DFT results

Crystal & Symmetry & System & Method & γ [mJ/(mol K²)] \\
\hline
Nb2NiAl8 & P4/mmm & - & PBEsol+DMFT & 13.15 \\
Ir₂Co₃PtAl₂ & #47 & (001) plane strained biaxially by +0.5% & PBEsol+DMFT & 56.552 \\
B19 VPt & #51 & - & PBEsol+DMFT & 6.564 \\
WNi2 & Immm & - & PBEsol+DMFT & 4.887 \\
NbSn2S6 & R-3 & - & PBEsol+DMFT & 6.804 \\
TiFe₃Al₂ & #123 & (001) plane strained biaxially by -1.2% & PBEsol+DMFT & 29.232 \\
zinc-blende cobalt mononitride (CoN) & - & - & PBEsol+DMFT & 5.156 \\
PdCuBiSeS & #36 & - & PBEsol+DMFT & 7.495 \\
Co₃Al₂Ge₂ & #71 & in the Co₃Ga₂Ge₂ lattice & PBEsol+DMFT & 8.295 \\
Zr₃MoCN₃ & #38 & - & PBEsol+DMFT & 7.816 \\
Ti₄Ru₅Al & #123 & - & PBEsol+DMFT & 7.49 \\
Co₂PdSe₄ & #2 & ordered, space group P-1 & PBEsol+DMFT & 12.866 \\